Within PET-MAD-S 1.6 (machine-learned potential), AlB2P2As in C2 is found to have a unit cell volume (24 atoms) of 356.9 Å³.
trigonal Cd3Hg3S4Se2 in P3m1 was studied in N12-SX, where its unit cell volume (Z = 1) equals 322.0 Å³.
Within r²SCAN+rVV10, cubic hafnium cadmium nitride (Hf4Cd2N) in Fd-3m is found to have a unit cell volume (Z = 16) of 2012 Å³.
Within DFT (PBEsol), tetragonal IrNiSn4 intermetallic in P4/mmm is found to have a unit cell volume of 123.1 Å³ and a number of formula units Z of 1.
CsSnF3 in Pm-3m was studied in DFT (PBEsol), where its unit cell volume equals 104.9 Å³ and its number of atoms in the cell equals 5.
Within r²SCAN+rVV10, monoclinic titanium tin sulfide (Ti5Sn2S12) in C2/m is found to have a unit cell volume (Z = 2) of 827.6 Å³.
Mo4FeNiB4 in C2/m was studied in DFT (PBEsol), where its unit cell volume (Z = 2) equals 201.2 Å³.
trigonal B2NP in P3m1 was studied in DFT (PBEsol), where its unit cell volume (4 atoms) equals 34.77 Å³.
orthorhombic ScCoAlGa intermetallic in Cmc21 was studied in HSE06 hybrid DFT, where its unit cell volume equals 247.0 Å³ and its number of atoms in the cell equals 16.
V4CoRu3 in Im-3m was studied in r2SCAN meta-GGA, where its unit cell volume (16 atoms) equals 210.0 Å³.
Within HSE06 hybrid DFT, Ga3BAsBi3 in Cm is found to have a unit cell volume of 421.1 Å³ and a number of atoms in the cell of 16.
monoclinic Ag11MnGeAs3Se16 in Cm was studied in r²SCAN+rVV10, where its unit cell volume equals 1580 Å³ and its number of atoms in the cell equals 64.
orthorhombic Hf3O3N2 in Cmcm was studied in r2SCAN meta-GGA, where its unit cell volume equals 445.4 Å³ and its number of formula units Z equals 4.
Within r2SCAN meta-GGA, rhombohedral Zr2CN in R-3m is found to have a unit cell volume (hexagonal axes) of 150.8 Å³ and a number of formula units Z of 3.
Within r²SCAN-L, orthorhombic niobium silicide (NbSi) in Pnma is found to have a unit cell volume (Z = 4) of 123.2 Å³ and a volume per atom of 15.40 Å³.
PdPt2AsTe in P21/m was studied in DFT (PBEsol), where its unit cell volume equals 187.9 Å³ and its number of formula units Z equals 2.
tetragonal ruthenium cobalt palladium silicide (Ru2CoPdSi8) in P4mm was studied in DFT (PBE), where its unit cell volume (12 atoms) equals 177.6 Å³.
Within r2SCAN meta-GGA, trigonal scandium hafnium tin carbide (ScHfSnC) in P-3m1 is found to have a unit cell volume (8 atoms) of 142.1 Å³.
orthorhombic MgPd3 intermetallic in Pmmn was studied in r2SCAN meta-GGA, where its unit cell volume equals 122.4 Å³, its number of formula units Z equals 2 and its volume per atom equals 15.29 Å³.
Within r2SCAN meta-GGA, LiFeIr3Al in P-6 is found to have a unit cell volume (Z = 1) of 80.46 Å³.
Within r²SCAN-L, monoclinic ordered AgSe0.75S0.25 in Pm is found to have a unit cell volume (8 atoms) of 174.1 Å³ and a volume per atom of 21.76 Å³.
Na2NiO2 in I4/mmm was studied in DFT (PBEsol) (remark: not the ground state), where its unit cell volume (10 atoms) equals 139.1 Å³ and its volume per atom equals 13.91 Å³.
BaAgCuBr5 in C2/c was studied in r²SCAN+rVV10, where its unit cell volume equals 961.6 Å³ and its number of atoms in the cell equals 32.
Within PET-OMat-S (machine-learned potential), orthorhombic Ta2AsP in Imm2 is found to have a unit cell volume of 133.9 Å³, a number of formula units Z of 2 and a volume per atom of 16.74 Å³.
Within r2SCAN meta-GGA, tetragonal ordered BaMg0.5Zn0.5Pt in P-4m2 is found to have a unit cell volume (6 atoms) of 156.1 Å³ and a volume per atom of 26.01 Å³.
orthorhombic CoPt2Al2 intermetallic in Imm2 was studied in EAM (force field), where its unit cell volume equals 144.6 Å³, its number of atoms in the cell equals 10 and its volume per atom equals 14.46 Å³.
Within r2SCAN meta-GGA, orthorhombic bismuth scandium oxide (BiScO4) in Cmmm is found to have a unit cell volume (Z = 2) of 154.6 Å³ and a volume per atom of 12.88 Å³.
NbWSSe3 in P3m1 was studied in PBE+D3(BJ), where its unit cell volume equals 118.9 Å³ and its number of atoms in the cell equals 6.
monoclinic B21C2 in C2/m was studied in r2SCAN meta-GGA, where its unit cell volume equals 673.4 Å³, its number of atoms in the cell equals 92 and its volume per atom equals 7.320 Å³.
rhombohedral RbLiFBr in R3m was studied in r²SCAN+D4, where its unit cell volume (hexagonal axes) equals 267.1 Å³, its number of atoms in the cell equals 12 and its volume per atom equals 22.26 Å³.
cubic lithium arsenide (Li3As) in Pm-3m was studied in DFT (PBEsol), where its unit cell volume (Z = 1) equals 60.87 Å³.
Al4ZrNbO10 in Amm2 was studied in SevenNet-l3i5 (machine-learned potential), where its unit cell volume equals 364.6 Å³, its number of atoms in the cell equals 32 and its volume per atom equals 11.39 Å³.